La2MnHfW6O24 [P1] by hybrid DFT (HSE06) → computed band gap 4.5 eV
Sn<sub>2</sub>MnTl<sub>3</sub>Te<sub>6</sub> [C2/m] by hybrid DFT (HSE06) → computed band gap 0.0 eV
GaMg<sub>2</sub>Sr<sub>2</sub>LiN<sub>4</sub> [C2/m] by DD-RSH-CAM with spin-orbit coupling → computed band gap 2.8 eV
NbSe2S2 [C2/m] by G0W0 with spin-orbit coupling → computed band gap 1.6 eV
CmPt<sub>2</sub> [Fd-3m], under an applied pressure of 3 GPa by DFT-PBEsol → computed band gap 0.0 eV
Al<sub>3</sub>GaN<sub>2</sub>As<sub>2</sub> [Cm], -1.5% biaxial (010) strain at constant perpendicular cell length by TASK → computed band gap 0.9 eV
AuAs [I4/mmm], on the lattice of AuSb by DFT-PBEsol → computed band gap 0.0 eV
(11-20)-oriented Mo<sub>2</sub>Zr<sub>2</sub>C<sub>3</sub> surface [R3m], 7.9 Å thin film by DFT-PBEsol → computed band gap 0.0 eV
CdRu2O6 [P-31m] by hybrid DFT (HSE06) → computed band gap 1.9 eV
Sc<sub>3</sub>CNS [P-3m1] by hybrid DFT (HSE06) → computed band gap 0.0 eV
Ga<sub>6</sub>Y [P4/nbm] by DFT (r2SCAN) → computed band gap 0.0 eV
BiCaRb [P4/nmm] by r2SCAN+rVV10 → computed band gap 1.4 eV
PdMgO<sub>3</sub> [P-31c] by hybrid DFT (HSE06) → computed band gap 2.9 eV
Sr<sub>2</sub>GeSiP<sub>4</sub> [I-4] by HSEsol → computed band gap 1.5 eV
Ti3In [P4/mmm] by hybrid DFT (HSE06) → computed band gap 0.0 eV
vanadyl phosphate [C2/c] by DFT (r2SCAN) → computed band gap 1.5 eV